DFT results

According to DFT (r2SCAN), YCuZn (space group P-62m) has a unit cell volume (Z = 3) of 166.9 Å³. At the DFT (r2SCAN) level, MgZnO<sub>2</sub> (space group Pmc2<sub>1</sub>, No. 26) shows a unit cell volume (8 atoms) of 94.48 Å³. According to hybrid DFT (HSE06), TiCuPtAl (space group F-43m, No. 216) has a unit cell volume of 228.3 Å³ and a number of atoms in the cell of 16. According to PBE+D3(BJ), B<sub>4</sub>N<sub>3</sub>P (space group P-6m2, No. 187) has a unit cell volume (Z = 1) of 85.54 Å³ and a volume per atom of 10.69 Å³. According to DFT (r2SCAN), Gd8RuTa7O32 (space group C2) has a unit cell volume (Z = 2) of 1212 Å³. According to DFT (r2SCAN), In2Ga2NSb3 (space group Pmm2) has a unit cell volume of 210.0 Å³, a number of atoms in the cell of 8 and a volume per atom of 26.24 Å³. At the DFT (LDA) level, Li<sub>2</sub>TaNbO<sub>6</sub> (space group P4/mmm, No. 123) shows a unit cell volume of 118.8 Å³ and a number of formula units Z of 1. At the DFT (r2SCAN) level, Li<sub>3</sub>YPu<sub>2</sub>S<sub>6</sub> (space group C2/m, No. 12) shows a unit cell volume of 508.6 Å³ and a number of formula units Z of 2. At the DFT (r2SCAN) level, Au (space group Fm-3m) shows a unit cell volume of 71.22 Å³ and a number of atoms in the cell of 4. According to GFN1-xTB (tight binding), SnGeSi6 (space group R3m) has a unit cell volume (hexagonal axes) of 557.4 Å³ and a number of atoms in the cell of 24. At the PET-MAD-S 1.6 (machine-learned potential) level, RhCu<sub>4</sub>Al<sub>5</sub> (space group P4/m, No. 83) shows a unit cell volume of 129.6 Å³ and a number of atoms in the cell of 10. According to PBE+D3(BJ), SnPt<sub>4</sub>Se<sub>10</sub> (space group C2/m, No. 12) has a unit cell volume (30 atoms) of 624.8 Å³. According to PET-OMat-S (machine-learned potential), rock-salt vanadium(III) nitride (space group Fm-3m, No. 225) has a unit cell volume of 70.22 Å³ and a number of formula units Z of 4. At the PBE+D3(BJ) level, Nb2Mo2Se5Te3 (space group Pm) shows a unit cell volume of 264.9 Å³, a number of formula units Z of 1 and a volume per atom of 22.08 Å³. According to DFT (r2SCAN), TaAuCu (space group P4/nmm, No. 129) has a unit cell volume (Z = 2) of 95.21 Å³. At the DFT (r2SCAN) level, RbSbO<sub>3</sub> (space group P3, No. 143) shows a unit cell volume (30 atoms) of 504.9 Å³.